First-principles data

The (110) surface of TaRuCoGa (F-43m) (8.5 Å film) was studied in HISS, where its net magnetic moment equals 0.27 μB/atom.
Re2NS2Cl11 (C2/c) was studied in r²SCAN+rVV10, where its net magnetic moment equals 0.00 μB/atom.
Within r2SCAN meta-GGA, CoNi2Ir (I-4m2) is found to have a net magnetic moment of 1.12 μB/atom.
Within DFT (PBEsol), CoSnF6 (R-3) is found to have a net magnetic moment of 0.38 μB/atom.
Within r²SCAN+rVV10, Nb2S9 (P-1) is found to have a net magnetic moment of 0.00 μB/atom.
Within r2SCAN meta-GGA, BaSn2O5 (Cmmm) is found to have a net magnetic moment of 0.00 μB/atom.
Th2S3-type Ti2O3 was studied in r2SCAN meta-GGA, where its net magnetic moment equals 0.00 μB/atom.
Within HSE06 hybrid DFT, Sr7W4O19 (C2/m) is found to have a net magnetic moment of 0.00 μB/atom.
Mg2Cu3Zn (P6_3/mmc) was studied in r2SCAN meta-GGA, where its net magnetic moment equals 0.00 μB/atom.
Within DFT (PBEsol), Ca2CuNiN2 (P42/mnm) (remark: the magnetic order is undecided) is found to have a net magnetic moment of 0.17 μB/atom.
IrSbTe4 (P2_1) was studied in r²SCAN+rVV10, where its net magnetic moment equals 0.00 μB/atom.
Within rVV10, Hf2VS3Se3 (P3m1) (on the lattice of Hf2SnS3Se3) is found to have a net magnetic moment of 0.12 μB/atom.
K2CaMnBr6 (R-3) was studied in r²SCAN+U+rVV10, where its net magnetic moment equals 0.00 μB/atom.
Within r2SCAN meta-GGA, Ti5Sn (P-62m) is found to have a net magnetic moment of 0.07 μB/atom.
Within HSE06 hybrid DFT, α-Fe2O3 (R-3c) is found to have a net magnetic moment of 0.00 μB/atom. Experiment gives it a saturation moment per atom of 0.002 μB (α (hematite), in a saturating field, along perpendicular to [111], weak ferromagnetic moment of canted antiferromagnet).
TaRh2 (Pnma) was studied in r2SCAN meta-GGA, where its net magnetic moment equals 0.00 μB/atom.
Tl3Ce3PaS8 (R-3m) was studied in r²SCAN+rVV10, where its net magnetic moment equals 0.00 μB/atom.
Y5Au2In (I4/mcm) was studied in r2SCAN meta-GGA, where its net magnetic moment equals 0.07 μB/atom.
Within r2SCAN meta-GGA, FeIr2Zn (C2/m) is found to have a net magnetic moment of 0.95 μB/atom.
Within r2SCAN meta-GGA, Ca4Mg4O(PO4)4F3 (C2) is found to have a net magnetic moment of 0.03 μB/atom.
Within HSE06 hybrid DFT, Zr7O11N2 (P1) is found to have a net magnetic moment of 0.00 μB/atom.
AgTiO2 (P2/m) was studied in r²SCAN+U, where its net magnetic moment equals 0.00 μB/atom.
Within r2SCAN meta-GGA, Mg5Zr2Rh3 (P4/mmm) is found to have a net magnetic moment of 0.00 μB/atom.
CaMnCr4Se8 (F-43m) (+0.5% uniaxial strain along [111]) was studied in HSE06 hybrid DFT, where its net magnetic moment equals 1.21 μB/atom.
NiPd2Cu (P4/mmm) was studied in r2SCAN meta-GGA, where its net magnetic moment equals 0.33 μB/atom.
Within HSE06 hybrid DFT, Y3AlO6 (Cmc2_1) is found to have a net magnetic moment of 0.00 μB/atom.
YMnPdSi2 (I-4m2) was studied in r2SCAN meta-GGA, where its net magnetic moment equals 0.00 μB/atom.
Within r2SCAN meta-GGA, LaMo3N5 (Pm) is found to have a net magnetic moment of 0.00 μB/atom.
Within r²SCAN+rVV10, Sc4Se5 (P2_1/c) is found to have a net magnetic moment of 0.00 μB/atom.
the Ti2FeIr(110) surface (Fm-3m) (4.3 Å film) was studied in r2SCAN meta-GGA (remark: doubtful), where its net magnetic moment equals 0.12 μB/atom.
Within r2SCAN meta-GGA, Ba5In2Al2IrO13Cl (P63/mmc) is found to have a net magnetic moment of 0.00 μB/atom.
Ge2SiO6 (Pnma) was studied in r²SCAN+rVV10, where its net magnetic moment equals 0.00 μB/atom.